Computed values

W₄Ti (No. 12) by r²SCAN => elastic shear modulus 109 GPa, Young modulus 287 GPa
AlPd₆V (No. 123) by r²SCAN => elastic shear modulus 69.3 GPa, Young modulus 185 GPa, Poisson coefficient 0.33, density 10.3 g/cm³, modulus of hydrostatic compression 185 GPa, universal anisotropy factor AU 1.4
MnNi₃Y₄O₁₂ (No. 2) by r2SCAN+U => elastic shear modulus 90.9 GPa, Young modulus 236 GPa, Poisson coefficient 0.30, density 6.03 g/cm³, modulus of hydrostatic compression 192 GPa, universal anisotropy factor AU 0.17
BaIrGe2 (Cmcm) by r²SCAN => elastic shear modulus 22.4 GPa, Young modulus 61.2 GPa, Poisson coefficient 0.37, density 8.60 g/cm³, modulus of hydrostatic compression 74.0 GPa, universal anisotropy factor AU 7.2
ordered Hf₀.₅Zr₀.₅Au (No. 99) by r²SCAN => elastic shear modulus 63.9 GPa, Young modulus 167 GPa, Poisson coefficient 0.31, density 14.1 g/cm³, modulus of hydrostatic compression 144 GPa, universal anisotropy factor AU 0.60
Sr4Al6O12(SO4) (I-43m) by r²SCAN => elastic shear modulus 44.8 GPa, Young modulus 115 GPa, Poisson coefficient 0.29, density 3.11 g/cm³, modulus of hydrostatic compression 91.2 GPa, universal anisotropy factor AU 0.52
IrLa₂O₆ (No. 14) by r²SCAN => elastic shear modulus 38 GPa, Young modulus 99 GPa
AuCu₄Ti (No. 216) by r²SCAN => elastic shear modulus 74.3 GPa, Young modulus 194 GPa, Poisson coefficient 0.31, density 10.6 g/cm³, modulus of hydrostatic compression 169 GPa, universal anisotropy factor AU 0.05
Y6NiIn2 (P-62m) by r²SCAN => elastic shear modulus 29.0 GPa, Young modulus 74.3 GPa, Poisson coefficient 0.28, density 5.46 g/cm³, modulus of hydrostatic compression 57.1 GPa, universal anisotropy factor AU 0.26
VAlTe₂O₈ (No. 14) by r2SCAN+rVV10 => elastic shear modulus 39.6 GPa, Young modulus 95.8 GPa, Poisson coefficient 0.21, density 5.04 g/cm³, modulus of hydrostatic compression 49.1 GPa, universal anisotropy factor AU 0.96
β-silicon carbide by r²SCAN => elastic shear modulus 203 GPa, Young modulus 469 GPa, Poisson coefficient 0.16, density 3.22 g/cm³, modulus of hydrostatic compression 227 GPa, universal anisotropy factor AU 0.49; vs experiment: shear modulus 168 GPa (β, ZnS type), Young's modulus 414 GPa (polycrystal, chemically vapor deposited, fully dense), Poisson's ratio 0.16 (beta, ceramic, sintered, about 93% dense), density 3.18 g/cm³ (β, 298 K, whisker), bulk modulus 224 GPa (β (cubic))
strontium manganite (SrMnO₃) (No. 62) by r²SCAN => elastic shear modulus 48 GPa, Young modulus 122 GPa